GGA-PBE predicts that PbSO4 [Pmn2_1, #31] has a volume of the conventional unit cell (12 atoms) of 188.3 Å³.

r2SCAN+rVV10 gives Nb4SiC3 [P6_3/mmc, #194] a volume of the conventional unit cell (Z = 2) of 200.3 Å³ and a volume per atom of 12.52 Å³.

GGA-PBE predicts that Ti4CoIrNi2Si4 [Pm, #6] has a volume of the conventional unit cell (Z = 1) of 162.8 Å³ and a volume per atom of 13.57 Å³.

PET-OMat-S (machine-learned potential) gives Mo4CoGaSe5S3 [Cm, #8] a volume of the conventional unit cell of 540.7 Å³ and a number of formula units Z of 2.

LAK gives CsRb2Au3Bi2 [R-3m, #166] a volume of the conventional unit cell (hexagonal axes, Z = 3) of 917.0 Å³ and a volume per atom of 38.21 Å³.

GFN1-xTB (tight binding) gives IrNi3Si8 [R-3m] a volume of the conventional unit cell (hexagonal axes) of 552.5 Å³, a number of atoms in the cell of 36 and a volume per atom of 15.35 Å³.

r²SCAN gives CoNiCu5 [C2/c, #15] (remark: doubtful) a volume of the conventional unit cell (Z = 4) of 316.9 Å³.

GGA-PBEsol predicts that Mn2Co3 [R-3m] has a volume of the conventional unit cell (hexagonal axes) of 164.9 Å³, a number of formula units Z of 3 and a volume per atom of 11.00 Å³.

PET-OMat-S+D3(BJ) (machine-learned potential) predicts that TiSe2I2 [C2/m] has a volume of the conventional unit cell (Z = 4) of 572.4 Å³.

PET-OMat-S (machine-learned potential) gives ZrTiFe2Ir2Ga2 [P-4m2, #115] a volume of the conventional unit cell of 114.4 Å³ and a number of atoms in the cell of 8.

HSE06 gives Co2BO3F [R-3c] (remark: not the ground state) a volume of the conventional unit cell (hexagonal axes) of 682.9 Å³ and a number of atoms in the cell of 42.

r2SCAN+rVV10 predicts that neighborite (NaMgF3) has a volume of the conventional unit cell (20 atoms) of 219.5 Å³.

r²SCAN predicts that V6RuSi [Pm-3, #200] has a volume of the conventional unit cell of 104.5 Å³ and a number of formula units Z of 1.

r²SCAN gives β-MoSi2 [P6_222, #180] a volume of the conventional unit cell of 119.9 Å³, a number of formula units Z of 3 and a volume per atom of 13.32 Å³.

r²SCAN gives HfZrV6Ge4 [Amm2, #38] a volume of the conventional unit cell (24 atoms) of 368.9 Å³.

HISS predicts that Nb2CuAl3 [R-3m, #166] has a volume of the conventional unit cell (hexagonal axes, Z = 3) of 268.8 Å³.

r²SCAN gives Cd6In5 [P4/mmm] a volume of the conventional unit cell of 270.7 Å³, a number of atoms in the cell of 11 and a volume per atom of 24.61 Å³.

r²SCAN gives Ca3C3Se [P-6m2] a volume of the conventional unit cell (7 atoms) of 132.9 Å³ and a volume per atom of 18.98 Å³.

PBEsol+D3(BJ) gives LiAlC [F-43m, #216] a volume of the conventional unit cell of 115.0 Å³ and a number of formula units Z of 4.

r²SCAN gives Al4AsSb3 [P-4m2] a volume of the conventional unit cell of 222.2 Å³ and a number of formula units Z of 1.

r²SCAN gives Na4Zn3S5 [Pnma, #62] a volume of the conventional unit cell (Z = 4) of 946.6 Å³ and a volume per atom of 19.72 Å³.

SCAN gives K2CrO4 [Pnma, #62] a volume of the conventional unit cell of 454.4 Å³ and a number of atoms in the cell of 28.

GGA-PBEsol predicts that LiCuS [F-43m, #216] has a volume of the conventional unit cell (12 atoms) of 164.9 Å³ and a volume per atom of 13.74 Å³.

HSEsol+SOC predicts that Sr4CaO5 [I4/m, #87] has a volume of the conventional unit cell of 319.7 Å³ and a number of formula units Z of 2.